Task: estimate the r2SCAN+SOC result for D019 GaFe3 (space group #194).
Answer: density of states within about 0.2 eV of the Fermi level 0.543 states/eV per atom, largest spin moment on one atom 2.491 μB and largest orbital moment on one atom, in size 0.044 μB
Experiment gives GaFe3 (Fm-3m) an ordered moment of 2.18 μB (for Fe, 298 K, site D).

Q: What does r2SCAN give for LaSn2Sb (space group P4/mmm)?
A: The density of states within about 0.2 eV of the Fermi level is 0.553 states/eV per atom.

Task: estimate the PBEsol result for Zn2Cu3Mo (space group #123).
Answer: density of states within about 0.2 eV of the Fermi level 0.450 states/eV per atom, shear modulus (Hill average) 54.23 GPa, Young's modulus (Hill average) 146.5 GPa, elastic constant C11 231.1 GPa, elastic constant C12 131.6 GPa and elastic constant C13 139.1 GPa

Task: estimate the LDA result for TiTe (space group #187).
Answer: density of states within about 0.2 eV of the Fermi level 0.289 states/eV per atom and mean Fermi velocity 1.960 10⁵ m/s

Q: What does r2SCAN give for VNb8 (space group #139) (-0.8% [001] uniaxial strain)?
A: The density of states within about 0.2 eV of the Fermi level is 1.421 states/eV per atom, the energy relative to the unstrained cell is 0.562 meV/atom and the uniaxial stress, positive in tension is -1.152 GPa.

Task: estimate the r2SCAN+SOC result for the SnZr3 (001) surface (space group #63) (7.7 Å slab).
Answer: density of states within about 0.2 eV of the Fermi level 1.282 states/eV per atom

Q: What does WC give for Ge5Si4C (space group #44) (-0.5% (001) biaxial strain)?
A: The density of states within about 0.2 eV of the Fermi level is 0.097 states/eV per atom.

Q: What does r2SCAN give for Al2RuW (space group #123)?
A: The density of states within about 0.2 eV of the Fermi level is 0.633 states/eV per atom, the mean Fermi velocity is 5.119 10⁵ m/s, the Drude plasma energy (mean over directions) is 6.163 eV, the Drude plasma energy (in the basal plane) is 7.009 eV, the Drude plasma energy (along c) is 3.964 eV and the resistivity times mean free path, ρλ (mean over directions) is 7.962 10⁻¹⁶ Ω m².

Q: What does WC give for Al2CuCo (space group #225)?
A: The density of states within about 0.2 eV of the Fermi level is 0.520 states/eV per atom and the mean Fermi velocity is 5.502 10⁵ m/s.

Q: What does LDA give for TiTa2ZrSi2 (space group #8)?
A: The density of states within about 0.2 eV of the Fermi level is 0.609 states/eV per atom.

Task: estimate the r2SCAN+SOC result for the (001) surface of TaNbC2 (space group I41/amd) (8.9 Å film).
Answer: density of states within about 0.2 eV of the Fermi level 0.332 states/eV per atom

Task: estimate the PBEsol result for the (100) surface of Co2Pt5Ni3 (space group C2/m) (12.2 Å film).
Answer: density of states within about 0.2 eV of the Fermi level 1.370 states/eV per atom, spin polarisation near the Fermi level -59.35 % and largest spin moment on one atom 2.028 μB

Q: What does PBEsol give for InNiAu2Co (space group #156) (in the CoAu2AgIn lattice)?
A: The density of states within about 0.2 eV of the Fermi level is 1.303 states/eV per atom, the spin polarisation near the Fermi level is -60.03 % and the largest spin moment on one atom is 1.453 μB.

Q: What does AM05 give for RhLaAsF (space group #129) (remark: doubtful: the average over energy may be far from the value at the Fermi level itself, and can even change the other way)?
A: The density of states within about 0.2 eV of the Fermi level is 0.490 states/eV per atom.

Task: estimate the mBEEF result for Ni2KSe2 (space group #139) (at 4 GPa).
Answer: density of states within about 0.2 eV of the Fermi level 1.017 states/eV per atom

Task: estimate the r2SCAN result for MoW2 (space group #69).
Answer: density of states within about 0.2 eV of the Fermi level 0.454 states/eV per atom, mean Fermi velocity 7.916 10⁵ m/s, Drude plasma energy (mean over directions) 7.538 eV and resistivity times mean free path, ρλ (mean over directions) 8.255 10⁻¹⁶ Ω m²

Q: What does WC give for SnCoFeMn (space group #47)?
A: The density of states within about 0.2 eV of the Fermi level is 1.024 states/eV per atom, the mean Fermi velocity is 1.793 10⁵ m/s, the spin polarisation near the Fermi level is -46.17 % and the largest spin moment on one atom is 2.823 μB.

Task: estimate the optB88-vdW result for Co2CaSiSb (space group #107) (-2.4% (001) biaxial strain).
Answer: density of states within about 0.2 eV of the Fermi level 0.488 states/eV per atom

Task: estimate the r2SCAN result for RuTi4 (space group #87) (in the Zr4Ru lattice).
Answer: density of states within about 0.2 eV of the Fermi level 1.534 states/eV per atom

Task: estimate the PBEsol result for Ag2HfMg (space group #225).
Answer: density of states within about 0.2 eV of the Fermi level 0.480 states/eV per atom, mean Fermi velocity 5.546 10⁵ m/s, shear modulus (Hill average) 39.25 GPa, Young's modulus (Hill average) 105.2 GPa, elastic constant C11 133.1 GPa and elastic constant C12 97.26 GPa

Task: estimate the r2SCAN result for Cu7Ni3 (space group #12) (+3% (010) biaxial strain).
Answer: density of states within about 0.2 eV of the Fermi level 0.591 states/eV per atom, energy relative to the unstrained cell 8.420 meV/atom and mean in-plane stress, positive in tension 3.443 GPa

Task: estimate the PBEsol result for Si4C3Ge (space group #25) (+2% (001) biaxial strain).
Answer: density of states within about 0.2 eV of the Fermi level 0.099 states/eV per atom and mean in-plane stress, positive in tension 5.773 GPa

Q: What does HSE06 give for TaNb2Mo5 (space group I4/mmm) (-0.5% biaxial strain in the (001) plane)?
A: The density of states within about 0.2 eV of the Fermi level is 0.449 states/eV per atom, the energy relative to the unstrained cell is 1.315 meV/atom and the mean in-plane stress, positive in tension is -2.656 GPa.

Q: What does r2SCAN+SOC give for Mo2NbTaP4 (space group #38)?
A: The density of states within about 0.2 eV of the Fermi level is 0.446 states/eV per atom.

Q: What does PBEsol+SOC give for Ti2VSi2Ge (space group Cmmm)?
A: The density of states within about 0.2 eV of the Fermi level is 0.633 states/eV per atom.

Task: estimate the r2SCAN+SOC result for CuPd2Zn (space group #225) (+0.8% (110) biaxial strain).
Answer: density of states within about 0.2 eV of the Fermi level 0.166 states/eV per atom, mean Fermi velocity 9.999 10⁵ m/s, energy relative to the unstrained cell 1.525 meV/atom and mean in-plane stress, positive in tension 2.207 GPa

Q: What does PBEsol give for VMo2Si2 (space group #127) (+2.4% (001) biaxial strain)?
A: The density of states within about 0.2 eV of the Fermi level is 0.875 states/eV per atom, the energy relative to the unstrained cell is 14.99 meV/atom and the mean in-plane stress, positive in tension is 7.246 GPa.

Q: What does r2SCAN give for AlInNSb (space group #156)?
A: The density of states within about 0.2 eV of the Fermi level is 0.267 states/eV per atom.

Q: What does LDA give for MoNb (space group #12)?
A: The density of states within about 0.2 eV of the Fermi level is 0.651 states/eV per atom.

Q: What does HSEsol+SOC give for Cu6AgNi (space group #10)?
A: The density of states within about 0.2 eV of the Fermi level is 0.237 states/eV per atom.

Task: estimate the SCAN+rVV10 result for HfTe (space group #62).
Answer: density of states within about 0.2 eV of the Fermi level 0.323 states/eV per atom

Task: estimate the BEEF-vdW result for BC2V6 (space group #148).
Answer: density of states within about 0.2 eV of the Fermi level 0.824 states/eV per atom